formula	space group	method	result
Zr4Pt4Si3Ge	Pm	PBEsol	unit cell volume (12 atoms) 195.0 Å³
Hf3Si3N8	Pm	PBEsol	unit cell volume (14 atoms) 183.4 Å³